Computed values

## RbPSe3 [P3121, no. 152]
r2SCAN+rVV10 results
ΔHf: -0.65 eV per atom

## Sc4In2AlN7 [R3m]
BEEF-vdW results
remark: doubtful: it includes the strain energy of another functional's geometry
ΔHf: -1.08 eV per atom

## ScAlN2 [Pmmn]
PBEsol results
ΔHf: -1.65 eV per atom

## GaZnCa2 [Amm2, no. 38]
r²SCAN results
ΔHf: -0.39 eV per atom